First-principles data

Calculations on cubic K2MgHgF6 [Fm-3m] with r2SCAN shifted to the HSE06 gap yield a refractive index at long wavelengths of 1.48, an electronic permittivity of 2.19, a refractive index at 589 nm of 1.49, a Abbe number of 67, an onset of direct absorption at 1 per μm of 6.08 eV and a theoretical onset above band gap of 0.93 eV.

With HSE06 + spin-orbit coupling, we obtain for n-type carriers in rhombohedral Bi2MgTe4 [R-3m] a Seebeck coefficient at 300 K (doping 1e+18 per cm³) of -230 μV/K, a Seebeck coefficient at 300 K (doping 1e+19 per cm³) of -96 μV/K and a Seebeck coefficient at 300 K (doping 1e+20 per cm³) of -35 μV/K.

With r²SCAN, we obtain for tetragonal Ir4Zn3Ga [I4/mmm] a wavelength (dip in reflectance) of 630 nm and a reflectance (dip in reflectance) of 35 %.

With r²SCAN, we obtain for MnIrGa [P-62m] a states at Fermi level with spin-orbit coupling of 0.44 per eV per atom.

With SevenNet-0 (machine-learned potential), we obtain for SnGe3S4 [R-3m] a formation energy of -0.20 eV per atom.

Calculations on La2Zr2O7 pyrochlore ((111) biaxial strain, ε = -1.2%) with r2SCAN+SOC (remark: doubtful) yield a hole mass (harmonic mean over directions) of 0.840 m_e.

With r2SCAN+U, we obtain for orthorhombic Sr5MnFe4O10 [Cmmm] a formation energy of -2.33 eV per atom.

With r²SCAN, we obtain for monoclinic MgAg8Ga2 [C2/m] an electrons per atom (filled shells, Ag 4d) of 9.8, a band centre from the Fermi level (filled shells, Ag 4d) of -5.14 eV, an electrons per atom (filled shells, Ga 4s) of 1.4, a band centre from the Fermi level (filled shells, Ga 4s) of -6.30 eV, an electrons per atom (filled shells, Ga 4p) of 2.6 and a band centre from the Fermi level (filled shells, Ga 4p) of -3.48 eV.

With r²SCAN, we obtain for RbSn2(PO4)3 [R-3] a mean electron effective mass of 0.53 electron masses.

Calculations on hexagonal Gd3Mg3InGa2 [P-62m] with r²SCAN yield a mean Bader basin volume (Gd) of 21.4 Å³, a mean Bader basin volume (Mg) of 8.3 Å³, a mean Bader basin volume (In) of 48.9 Å³ and a mean Bader basin volume (Ga) of 38.4 Å³.

Calculations on tetragonal CoNiRh2 [P4/mmm] with r²SCAN yield a magnetisation of 1.13 T and a spin polarisation at Fermi level of -40 %.

With MACE-MPA-0 (machine-learned potential), we obtain for trigonal ordered Hf0.75Ti0.25P [P3m1] a formation energy of -1.25 eV per atom.

With r²SCAN, we obtain for Y2InSi2 [P4/mbm] a mean interband ε2 from 800 to 2500 nm of 27.

Calculations on tetragonal ScCo2B2C [I4/mmm] with r²SCAN yield a reflectance (450 nm) of 48 %, a reflectance (550 nm) of 59 %, a reflectance (633 nm) of 60 % and a reflectance (650 nm) of 59 %.

Calculations on rhombohedral ScAg6Zn8 [R-3] with r²SCAN yield a volume of 16.6 Å³ per atom.

Calculations on MgGa2Se2Te2 [C2] (+2% biaxial strain in the (100) plane) with r²SCAN yield a lattice constant a of 8.350 Å, a lattice constant b of 11.45 Å, a lattice constant c of 6.061 Å, a density of 4.609 g/cm³, a mean distance to the nearest neighbour of 2.523 Å and a shortest distance from Mg to its first shell of neighbours of 2.613 Å.